When IrCo4Ag3 [P3m1] is calculated with SevenNet-l3i5 (machine-learned potential) (remark: without LO-TO splitting), the highest Γ-point phonon frequency is 304 cm^-1.

When NbIrSe₄ [Cm, No. 8] is calculated with r2SCAN+rVV10 (remark: without LO-TO splitting), the highest Γ-point phonon frequency is 324 cm^-1.

When Hf4NbN4 [I4/m] is calculated with DFT-PBEsol (remark: without LO-TO splitting), the highest Γ-point phonon frequency is 588 cm^-1.

We ran DFT-PBEsol on CaAgMgSi2 [I-4m2] (on the lattice of CaAgZnSi2) (remark: without LO-TO splitting) and found that its highest Γ-point phonon frequency is 527 cm^-1.

We ran PBEsol+U on Y₅Ir₂O₁₂ [C2/m, No. 12] (remark: has imaginary modes; without LO-TO splitting) and found that its highest Γ-point phonon frequency is 709 cm^-1.

We ran DFT (r2SCAN) on Pb4HgS2Se3 [R3m] (remark: without LO-TO splitting) and found that its highest Γ-point phonon frequency is 232 cm^-1.

When CrTiVO₆ [P4₂nm, No. 102] is calculated with r2SCAN+U (remark: has imaginary modes; without LO-TO splitting), the highest Γ-point phonon frequency is 806 cm^-1.

When ordered Rb₀.₅K₀.₅CdAs [P3̄m1, No. 164] (cell parameters taken from RbKCd₂P₂) is calculated with DFT (r2SCAN) (remark: without LO-TO splitting), the highest Γ-point phonon frequency is 230 cm^-1.

When Al₃N₂P [P3m1, No. 156] (+4.5% [0001]/[112̄0] shear strain) is calculated with DFT-PBEsol (remark: without LO-TO splitting), the highest Γ-point phonon frequency is 745 cm^-1.

We ran r2SCAN+rVV10 on SnO [Pmn21] (remark: without LO-TO splitting) and found that its highest Γ-point phonon frequency is 527 cm^-1.

When MgPd₂Ag₆ [C2/m, No. 12] is calculated with MACE-MPA-0 (machine-learned potential) (remark: without LO-TO splitting), the highest Γ-point phonon frequency is 214 cm^-1.

We ran DFT (r2SCAN) on Sc₄YN₅ [Immm, No. 71] (remark: without LO-TO splitting) and found that its highest Γ-point phonon frequency is 650 cm^-1.